Crystal, Space group, Method, Remark, Result
Y2TaNbO8, "Immm, No. 71", MACE-MPA-0 (machine-learned potential), -, unit cell volume 328.2 Å³; number of formula units Z 2
FeI3O9, P63, PBE, not the ground state, unit-cell volume 407.0 Å³; number of atoms in the cell 26; volume per atom 15.65 Å³
ZrS2 (zirconium disulfide), "C2/m, No. 12", PET-OMAD-S (machine-learned potential), -, unit cell volume 397.2 Å³; number of formula units Z 6; volume per atom 22.07 Å³
LiLaSb2, "P4/nmm, No. 129", PBE, -, unit cell volume (Z = 2) 214.3 Å³; volume per atom 26.79 Å³
demicheleite-(I) (bismuth sulfoiodide), -, vdW-DF2, -, cell volume (Z = 4) 433.1 Å³
Nb4Ge4Sb3Te, "P4mm, No. 99", r²SCAN, -, unit-cell volume 232.1 Å³; number of atoms in the cell 12; volume per atom 19.34 Å³
V2Pd, "P4/nmm, No. 129", PBEsol, -, unit-cell volume (Z = 2) 81.06 Å³
Li5PS4Cl2, "Amm2, No. 38", PBEsol, -, unit-cell volume (24 atoms) 433.2 Å³